At the DFT-r2SCAN level, Cr4Cd2SrBaO16 (P-4m2, No. 115) shows a unit-cell volume of 354.8 Å³ and a number of formula units Z of 1.